Simulation summary

r2SCAN meta-GGA run on BaCu3In3 (Pmmn) finished: E_form = -0.21 eV per atom
r2SCAN meta-GGA run on Mg3NiPd2Ga3 (P-62m) finished: E_form = -0.49 eV per atom